r²SCAN predicts that MoIr2Ge3 (space group Pmc21) has a N(E$_F$) of 0.76 per eV per atom. r2SCAN+U predicts that FeV6Sb3O24 (space group R3) has a Pugh's ductility index (B/G) of 1.19, a longitudinal speed of sound of 4.55 km/s, a shear-wave speed c$_s$ of 2.87 km/s, a mean sound velocity v$_m$ of 3.15 km/s, a θ$_{Debye}$ of 375 K and a theoretical minimum κ$_L$ of 0.91 W/m·K.